Computed values

optB86b-vdW run on YZnNS [R-3m, no. 166] finished: computed band gap = 0.9 eV
vdW-DF2 run on La3BiSe2 [P-3m1, no. 164], pressure: 1 GPa finished: computed band gap = 0.0 eV